Simulation summary

Calculations on Ag₂O₆PdTl₂ (C2/m, No. 12) with r²SCAN yield an energy above the ground-state hull of 60 meV per atom, a crystal binding energy relative to isolated atoms of 3.35 eV/atom, a ρ of 7.93 g cm⁻³ and a formation energy per atom including spin-orbit coupling of -0.507 eV/atom.
Calculations on AsCHf₂ (P6₃/mmc, No. 194) with SevenNet-l3i5 (machine-learned potential) yield an incompressibility of 169 GPa.
Calculations on LaRu₂Si₂Y (P4mm, No. 99) with r²SCAN yield an incompressibility of 86 GPa.
Calculations on AlCr₄CuSe₈ (F4̄3m, No. 216) with r²SCAN yield an average Bader volume of Cu of 15.5 Å3, an average Bader volume of Al of 6.7 Å3, an average Bader volume of Cr of 10.7 Å3 and an average Bader volume of Se of 27.9 Å3.
Calculations on a neutral vacancy on the arsenic sublattice (V_As) in As₂BaMn₂O (P4/mmm, No. 123) (24-atom supercell) with GGA-PBEsol yield an average outward displacement of the defect's nearest neighbors of 0.038 Å and a largest atomic shift in the host crystal of 0.370 Å.
Calculations on the P3̄m1 HfS₂(0001)/C2/m AlNbO₄(001) interface with r2SCAN+rVV10 yield a work per unit area to separate the interface into two free surfaces of 0.314 J m⁻², a shortest film–substrate distance of 3.08 Å and a dipole potential step across the interface of -0.134 eV.
Calculations on Ba₂O₆PdZr (Fm3̄m, No. 225) with r²SCAN yield a K/μ of 1.67, a longitudinal wave velocity of 6.57 km s⁻¹, a shear wave velocity of 3.79 km s⁻¹, an average acoustic velocity of 4.21 km s⁻¹, a Debye temperature θ_D of 524 K and a κ_min of 1.4 W/mK.
Calculations on Mg3Au3Ga2 (C2/m) with r²SCAN yield a total DOS at the Fermi energy calculated with SOC of 0.31 per eV per atom.
With r2SCAN+rVV10 with HSE06 band edges, we obtain for Zr on Hf's site in HfS2 (R-3m) (in the growth that favours it most) a formation energy with the Fermi level at midgap of 0.11 eV.
With r²SCAN, we obtain for HfPd6Au2 (P42/mnm) a Re(ε) at 633 nm of -2.5 and a dielectric loss factor ε″ at 633 nm wavelength of 22.
Calculations on holes in F₁₂ThZr₂ (C2/m, No. 12) with HSE06 with spin–orbit coupling (remark: The holes are so heavy that they may hop rather than move in bands, which the calculation assumes) yield a thermopower at 900 K for a doping level of 1e+18 cm⁻³ of 855 μV K⁻¹, a thermopower at 900 K for a doping level of 1e+19 cm⁻³ of 657 μV K⁻¹, a thermopower at 900 K for a doping level of 1e+20 cm⁻³ of 458 μV K⁻¹ and a thermopower at 900 K for a doping level of 1e+21 cm⁻³ of 257 μV K⁻¹.
With r2SCAN+rVV10, we obtain for ScTe₅Y₄ (I4/mmm, No. 139) a spectral position of the reflectivity minimum of 530 nm and a reflectivity at the dip of 15 %.
With r2SCAN with HSE06 band edges, we obtain for substitutional carbon on the oxygen site (C_O) in NaO₈Ta₃ (Ibam, No. 72) (on the crystallographic 16k site with (x, y, z) = (0.19, 0.36, 0.3)) (remark: further charges may be stable) a ZPL (h⁺ capture at q = +2) of 2.60 eV, a Franck-Condon shift d_FC for capture of a hole by a center of charge +2 of 1.12 eV, a ⟨ħω⟩ (h⁺ capture, initial q = +2) of 77 meV, a lower-bound Huang-Rhys factor for capture of a hole by the defect with charge +2 of 14.5, a ΔE_b (classical, nonradiative hole capture, q = +2) of 0.50 eV and a peak photon energy emitted if hole capture by the +2 charge state is radiative of 1.49 eV.
With r²SCAN, we obtain for BiNa₂S₄Sb (P2/m, No. 10) an average Bader volume of Na of 9.5 Å3, an average Bader volume of Bi of 21.5 Å3, an average Bader volume of Sb of 20.3 Å3 and an average Bader volume of S of 31.5 Å3.
Calculations on an interstitial hydrogen atom (Hᵢ) in γ-GaSe (R3m, No. 160) with r2SCAN+rVV10 with HSE06 band edges yield a (-/+) defect level above the top of the valence band of 0.71 eV and a (-/+) defect level below the bottom of the conduction band of 1.13 eV.
Calculations on Al₄As₂InSb₃ (Cm, No. 8) (-2% [010] uniaxial strain) with GGA-PBEsol yield a frequency of the lowest Γ-point optical mode (negative values denote imaginary frequencies) of 38.02 1/cm.
Calculations on Hf₂OSn (Fdd2, No. 43) (at a pressure of 6 GPa) with r2SCAN+SOC yield a density of states within about 0.2 eV of the Fermi energy of 0.229 states/eV per atom.
With HSE, we obtain for Tl2Fe(SO4)2·6H2O (P21/c) a largest unsigned sphere-projected magnetic moment among iron sites of 3.49 μ_B.
With GGA-PBEsol, we obtain for Br₂Cl₄Cs₂Ir (I4/mmm, No. 139) a frequency of the lowest Γ-point optical mode (negative values denote imaginary frequencies) of 43.44 1/cm.
Calculations on C₁₆H₂₂O₈ (P1̄, No. 2) (at a pressure of 1 GPa) with DD-r2SCANH yield a theoretical band-gap energy of 5.58 eV.
With r2SCAN+U+rVV10, we obtain for Br₂Mn (R3̄m, No. 166) a Br quadrupolar coupling constant C_Q (absolute value) of 24.3 MHz and a highest Br NQR frequency of 12.2 MHz.
With r²SCAN, we obtain for H₂MgO₆Se₂ (P2₁/c, No. 14) (T = 300 K) a phonon frequency below which 50% of the heat is carried of 52 1/cm and a phonon frequency below which 90% of the heat is carried of 197 1/cm.
Calculations on CsAg2I2Cl (Cmcm) with r2SCAN+rVV10 yield an energy above the ground-state hull of 49 meV per atom, a crystal binding energy relative to isolated atoms of 2.80 eV/atom, a ρ of 4.90 g cm⁻³ and a formation energy per atom including spin-orbit coupling of -0.901 eV/atom.
With HSE, we obtain for Cs2Cu2Si8O19 (P21/m) a theoretical direct band gap of 4.70 eV.
Calculations on TaNbFe2 (Fm-3m) with r²SCAN (remark: metallic, and in good metals electrons carry most of the heat) yield a K/μ of 2.67, a longitudinal wave velocity of 5.11 km s⁻¹, a shear wave velocity of 2.55 km s⁻¹, an average acoustic velocity of 2.87 km s⁻¹, a Debye temperature θ_D of 350 K and a κ_min of 0.96 W/mK.
Calculations on Li₂SnSrTe₄(301) (I4̄2m, No. 121) with r2SCAN+rVV10 (remark: perhaps lowered by a distortion) yield a surface energy σ of 0.49 J m⁻².
With r²SCAN, we obtain for Co₁₅Fe₂Y₂ (R3̄m, No. 166) a shortest Co–Co bond length of 2.37 Å, a shortest Fe–Fe bond length of 2.37 Å and a d_NN(Y–Co) of 2.94 Å.
Calculations on AsPtSb(001) (P2₁3, No. 198) (6.2 Å thick film) with HSE yield a surface electron affinity χ of 4.51 eV.
Calculations on the (11-20) surface of BaTlAs (P3m1) (11.5 Å film) with HISS+SOC (remark: doubtful: it includes the strain energy of another functional's geometry) yield a surface energy σ of 0.45 J m⁻².
Calculations on Na₂Mg(SO₄)₂·16H₂O (P1̄, No. 2) with r2SCAN+rVV10 yield an incompressibility of 29 GPa.
Calculations on Ge₂SnTa (Pmc2₁, No. 26) with AM05 yield a formation energy per atom of 0.27 eV/atom.
With SOGGA, we obtain for a neutral gallium-on-zinc antisite defect (Ga_Zn) (site 1 of 2) in GaO₄Zn₃ (I4̄2m, No. 121) (32-atom supercell) a density of states within about 0.4 eV of the Fermi energy of 0.108 states/eV per atom.